Calculated properties

r²SCAN predicts that monoclinic La3Mg2Ag4 (C2/m) has a product of resistivity and electron mean free path along the least favourable axis of 30.6 ×10⁻¹⁶ Ω m².

r²SCAN predicts that monoclinic Zr2AgGa2 (C2/m) has a product of resistivity and electron mean free path along the least favourable axis of 30.4 ×10⁻¹⁶ Ω m².

r²SCAN predicts that tetragonal La2IrCu3Sn4 (P-4m2) has a product of resistivity and electron mean free path along the least favourable axis of 24.6 ×10⁻¹⁶ Ω m².

r²SCAN predicts that trigonal RhPt2 (P-3m1) has a product of resistivity and electron mean free path along the least favourable axis of 10.4 ×10⁻¹⁶ Ω m².

r2SCAN+rVV10 gives monoclinic Au2HfTe3 (P21/m) a product of resistivity and electron mean free path along the least favourable axis of 351 ×10⁻¹⁶ Ω m².

r²SCAN predicts that orthorhombic CrFe2Ni (Cmm2) has a product of resistivity and electron mean free path along the least favourable axis of 14.9 ×10⁻¹⁶ Ω m² and a spin polarization of the current of 38 %.

r²SCAN predicts that monoclinic Sr3Zn4Sn2 (C2/m) has a product of resistivity and electron mean free path along the least favourable axis of 52.9 ×10⁻¹⁶ Ω m².

r²SCAN gives monoclinic Ta5Ru (C2/m) a product of resistivity and electron mean free path along the least favourable axis of 13.0 ×10⁻¹⁶ Ω m².